| compound | space group | system | theory | remark | result |
|---|---|---|---|---|---|
| La2Rh4PtAs3 (lanthanum rhodium platinum arsenide) | P-4m2 | - | r2SCAN | - | nearest neighbours (Rh–As) 2.36 Å; nearest neighbours (Rh–Pt) 2.74 Å; nearest neighbours (La–Rh) 2.99 Å |
| SrNiF4 (strontium nickel fluoride) | Cmcm | - | r²SCAN+U | - | energy above hull 54 meV/atom; density 4.50 g/cm³ |
| Ba-Au compound BaAu2 | I4_1/amd | - | r2SCAN | - | mean Bader charge (Ba) 1.39 e; mean Bader charge (Au) -0.70 e |
| HfPd8Sb2 (hafnium palladium antimonide) | Immm | - | r2SCAN | - | states at the Fermi level 0.34 per eV per atom |
| a-SnGaWOx (Sn:Ga:W = 52:31:17) | - | - | r²SCAN+rVV10 | a learned potential made the glass; this method failed its lab check; its conductivities tend to be low | Allen-Feldman thermal conductivity (100 K) 0.401 W/(m K); Allen-Feldman thermal conductivity (150 K) 0.536 W/(m K); Allen-Feldman thermal conductivity (200 K) 0.630 W/(m K); Allen-Feldman thermal conductivity (250 K) 0.696 W/(m K); Allen-Feldman thermal conductivity (400 K) 0.803 W/(m K); Allen-Feldman thermal conductivity (500 K) 0.837 W/(m K) |
| VW2B3 (vanadium tungsten boride) | Cmcm | - | r²SCAN+D4 | - | volume 9.8 Å³/atom |
| Bi2O2S | I4/mmm | vacant S site (Va_S), in the growth that favours it most | r²SCAN with HSE06 band edges | further charges may be stable; By its imaginary polar vibration the perfect crystal would distort at 0 K, and these numbers are for the undistorted form | formation energy with Fermi level at valence band top (charge +2) -2.05 eV; formation energy with Fermi level at valence band top (charge +1) -0.50 eV; formation energy with Fermi level at valence band top (charge 0) 1.06 eV |
| Zr4Al | I4/m | - | HSE06 | - | bulk modulus 94 GPa |
| a-HfLaTiOx (Hf:La:Ti = 51:37:12) | - | - | r²SCAN+rVV10 | a learned potential made the glass | electronic dielectric constant 4.31; static dielectric constant 22.8 |
| Ru-Pt compound Ru5Pt2 | Immm | (010) surface plane, 7.6 Å film | PBEsol | - | density of states within about 0.2 eV of the Fermi level 1.220 states/eV per atom |
| Y-Ag-In compound Y4Ag2In5 | P2/m | - | r2SCAN | - | resistivity times mean free path along worst axis 22.9 ×10⁻¹⁶ Ω m² |
| BiCe2SbTe2 | P-4m2 | - | HSE06 | - | theoretical band gap 0.00 eV |
| In2GeSe | P-4m2 | - | r2SCAN | - | net moment 0.00 μB/atom |
| Co-Ni compound CoNi2 | C2/m | - | r²SCAN + spin-orbit coupling | - | magnetic hardness parameter 0.32; bound on the energy product 188 kJ/m³; spin magnetisation 1.21 T |
| Al2GeO4 | Ama2 | gap: HSE06, wavelength: 589, thickness: 500 | an independent-particle absorption spectrum (r²SCAN, shifted to HSE06's gap) | - | theoretical height of the onset of absorption above the band gap 0.11 eV; refractive index at 589 nm 1.78; birefringence at 589 nm 0.103 |
| Nb2P | Pnma | - | r2SCAN | - | plasma frequency 4.27 eV; rms Fermi velocity 4.66 ×10⁵ m/s; resistivity times mean free path 13.5 ×10⁻¹⁶ Ω m²; lowest plasma frequency 3.83 eV; highest plasma frequency 4.98 eV; resistivity times mean free path along best axis 10.5 ×10⁻¹⁶ Ω m² |